DFT results

## LaPt4Au [F-43m]
r2SCAN results
shear modulus: 65.7 GPa
Young's modulus: 175 GPa
Poisson ratio: 0.33
density: 16.7 g/cm3
hydrostatic bulk modulus: 176 GPa
universal anisotropy index (5G_V/G<sub>R</sub> + K<sub>V</sub>/K<sub>R</sub> − 6): 0.18

## SnNi<sub>2</sub>Er<sub>6</sub> [Immm, No. 71]
r2SCAN results
shear modulus: 28.7 GPa
Young's modulus: 74.9 GPa
Poisson ratio: 0.31
density: 9.38 g/cm3
hydrostatic bulk modulus: 64.2 GPa
universal anisotropy index (5G_V/G<sub>R</sub> + K<sub>V</sub>/K<sub>R</sub> − 6): 0.08

## trigonal tellurium [P3<sub>1</sub>21, No. 152]
r2SCAN+rVV10 results
shear modulus: 16 GPa
Young's modulus: 39 GPa
measured: shear modulus = 16 GPa (trigonal), Young's modulus = 41 GPa

## 4H-gallium selenide
r2SCAN+rVV10 results
shear modulus: 20 GPa
Young's modulus: 49 GPa

## PtPdCoFe [I-4m2, No. 119]
r2SCAN results
shear modulus: 78.9 GPa
Young's modulus: 209 GPa
Poisson ratio: 0.33
density: 12.8 g/cm3
hydrostatic bulk modulus: 200 GPa
universal anisotropy index (5G_V/G<sub>R</sub> + K<sub>V</sub>/K<sub>R</sub> − 6): 2.2

## Sc6CoZn5 [Cmmm]
r2SCAN results
shear modulus: 51.5 GPa
Young's modulus: 128 GPa
Poisson ratio: 0.24
density: 5.03 g/cm3
hydrostatic bulk modulus: 83.6 GPa
universal anisotropy index (5G_V/G<sub>R</sub> + K<sub>V</sub>/K<sub>R</sub> − 6): 1.0

## PdCaO<sub>3</sub> [Cmcm, No. 63]
r2SCAN results
shear modulus: 82.5 GPa
Young's modulus: 211 GPa
Poisson ratio: 0.28
density: 5.76 g/cm3
hydrostatic bulk modulus: 160 GPa
universal anisotropy index (5G_V/G<sub>R</sub> + K<sub>V</sub>/K<sub>R</sub> − 6): 0.53

## vanadium tetrafluoride [Pmna, No. 53]
r2SCAN+U+rVV10 results
shear modulus: 21.9 GPa
Young's modulus: 52.7 GPa
Poisson ratio: 0.20
density: 3.48 g/cm3
hydrostatic bulk modulus: 19.8 GPa
universal anisotropy index (5G_V/G<sub>R</sub> + K<sub>V</sub>/K<sub>R</sub> − 6): 9.6
measured: VF4 (hexagonal): density = 3150 kg/m³

## Bi<sub>2</sub>GaTe [P4/mmm, No. 123]
r2SCAN+rVV10 results
shear modulus: 18 GPa
Young's modulus: 48 GPa

## SnCdAu<sub>2</sub> [Pm, No. 6]
r2SCAN results
shear modulus: 12 GPa
Young's modulus: 35 GPa

## chromium(II) bromide [C2/m, No. 12]
r2SCAN+U+rVV10 results
shear modulus: 10.5 GPa
Young's modulus: 26.9 GPa
Poisson ratio: 0.28
density: 4.39 g/cm3
hydrostatic bulk modulus: 17.3 GPa
universal anisotropy index (5G_V/G<sub>R</sub> + K<sub>V</sub>/K<sub>R</sub> − 6): 2.7
measured: density = 4.37 g/cm³ (monoclinic, from X-ray cell)

## Tb<sub>2</sub>BaO<sub>4</sub> [Pnma, No. 62]
r2SCAN results
shear modulus: 62.5 GPa
Young's modulus: 161 GPa
Poisson ratio: 0.28
density: 7.81 g/cm3
hydrostatic bulk modulus: 123 GPa
universal anisotropy index (5G_V/G<sub>R</sub> + K<sub>V</sub>/K<sub>R</sub> − 6): 0.11

## Be<sub>2</sub>ZnS<sub>3</sub> [Imm2, No. 44]
r2SCAN results
shear modulus: 56 GPa
Young's modulus: 138 GPa

## Rh<sub>6</sub>RuNi [P4/mmm, No. 123]
r2SCAN results
shear modulus: 159 GPa
Young's modulus: 400 GPa
Poisson ratio: 0.26
density: 12.1 g/cm3
hydrostatic bulk modulus: 274 GPa
universal anisotropy index (5G_V/G<sub>R</sub> + K<sub>V</sub>/K<sub>R</sub> − 6): 0.32

## distrontium rhodate [I4<sub>1</sub>/acd, No. 142]
r2SCAN results
shear modulus: 58 GPa
Young's modulus: 153 GPa

## V<sub>2</sub>Mg<sub>6</sub>O<sub>9</sub> [P-31m, No. 162]
r2SCAN+U results
shear modulus: 119 GPa
Young's modulus: 287 GPa

## GeSi<sub>4</sub>As [R-3m, No. 166]
r2SCAN+D4 results
shear modulus: 58 GPa
Young's modulus: 142 GPa

## SrNi<sub>2</sub>P<sub>2</sub>O<sub>8</sub> [R-3, No. 148]
r2SCAN+U results
shear modulus: 54.6 GPa
Young's modulus: 134 GPa
Poisson ratio: 0.23
density: 4.50 g/cm3
hydrostatic bulk modulus: 69.6 GPa
universal anisotropy index (5G_V/G<sub>R</sub> + K<sub>V</sub>/K<sub>R</sub> − 6): 1.1

## ZrRhCu [Cmcm]
r2SCAN results
shear modulus: 53 GPa
Young's modulus: 144 GPa

## lithium ruthenate [C2/m, No. 12]
r2SCAN results
shear modulus: 76 GPa
Young's modulus: 188 GPa

## HgK<sub>6</sub>S<sub>4</sub> [P6<sub>3</sub>mc, No. 186]
r2SCAN+rVV10 results
shear modulus: 10.6 GPa
Young's modulus: 27.8 GPa
Poisson ratio: 0.31
density: 2.87 g/cm3
hydrostatic bulk modulus: 24.2 GPa
universal anisotropy index (5G_V/G<sub>R</sub> + K<sub>V</sub>/K<sub>R</sub> − 6): 0.18

## AlPO4 [Imma]
r2SCAN results
shear modulus: 96 GPa
Young's modulus: 245 GPa
measured: AlPO4 (berlinite, P3121): shear modulus = 33 GPa (single crystal, 298 K, isotropic average)

## Mn<sub>2</sub>ScSiC [Cmcm, No. 63]
r2SCAN results
shear modulus: 86.0 GPa
Young's modulus: 218 GPa
Poisson ratio: 0.27
density: 5.07 g/cm3
hydrostatic bulk modulus: 155 GPa
universal anisotropy index (5G_V/G<sub>R</sub> + K<sub>V</sub>/K<sub>R</sub> − 6): 0.41

## CrAlS<sub>3</sub> [Cmc2<sub>1</sub>, No. 36]
r2SCAN+rVV10 results
shear modulus: 25.7 GPa
Young's modulus: 65.0 GPa
Poisson ratio: 0.27
density: 3.01 g/cm3
hydrostatic bulk modulus: 37.6 GPa
universal anisotropy index (5G_V/G<sub>R</sub> + K<sub>V</sub>/K<sub>R</sub> − 6): 4.1

## CaTl<sub>2</sub>O<sub>4</sub> [Cmcm, No. 63]
r2SCAN results
shear modulus: 47 GPa
Young's modulus: 126 GPa

## SnTi<sub>2</sub> [Cmcm, No. 63]
r2SCAN results
shear modulus: 49.7 GPa
Young's modulus: 129 GPa
Poisson ratio: 0.29
density: 6.38 g/cm3
hydrostatic bulk modulus: 102 GPa
universal anisotropy index (5G_V/G<sub>R</sub> + K<sub>V</sub>/K<sub>R</sub> − 6): 2.0

## Sc<sub>4</sub>AsSeS<sub>2</sub> [P2/m, No. 10]
r2SCAN results
shear modulus: 59.3 GPa
Young's modulus: 147 GPa
Poisson ratio: 0.24
density: 4.34 g/cm3
hydrostatic bulk modulus: 96.0 GPa
universal anisotropy index (5G_V/G<sub>R</sub> + K<sub>V</sub>/K<sub>R</sub> − 6): 0.80

## Ti2Pt2GaSb [I-42d]
r2SCAN results
shear modulus: 61.7 GPa
Young's modulus: 163 GPa
Poisson ratio: 0.32
density: 9.99 g/cm3
hydrostatic bulk modulus: 153 GPa
universal anisotropy index (5G_V/G<sub>R</sub> + K<sub>V</sub>/K<sub>R</sub> − 6): 0.31

## Sc2RhAu [P4/mmm]
r2SCAN results
shear modulus: 36.8 GPa
Young's modulus: 101 GPa
Poisson ratio: 0.37
density: 9.00 g/cm3
hydrostatic bulk modulus: 131 GPa
universal anisotropy index (5G_V/G<sub>R</sub> + K<sub>V</sub>/K<sub>R</sub> − 6): 0.52

## NbTi<sub>3</sub>S<sub>8</sub> [R-3m, No. 166]
r2SCAN+rVV10 results
shear modulus: 22.5 GPa
Young's modulus: 57.4 GPa
Poisson ratio: 0.27
density: 3.44 g/cm3
hydrostatic bulk modulus: 33.6 GPa
universal anisotropy index (5G_V/G<sub>R</sub> + K<sub>V</sub>/K<sub>R</sub> − 6): 11

## Rh<sub>2</sub>Ca<sub>3</sub>Sr<sub>2</sub> [C2/m, No. 12]
r2SCAN results
shear modulus: 15.0 GPa
Young's modulus: 38.7 GPa
Poisson ratio: 0.29
density: 3.91 g/cm3
hydrostatic bulk modulus: 28.2 GPa
universal anisotropy index (5G_V/G<sub>R</sub> + K<sub>V</sub>/K<sub>R</sub> − 6): 1.2

## AuCuSr<sub>2</sub> [P2<sub>1</sub>/m, No. 11]
r2SCAN results
shear modulus: 18.1 GPa
Young's modulus: 46.5 GPa
Poisson ratio: 0.28
density: 6.27 g/cm3
hydrostatic bulk modulus: 35.8 GPa
universal anisotropy index (5G_V/G<sub>R</sub> + K<sub>V</sub>/K<sub>R</sub> − 6): 0.24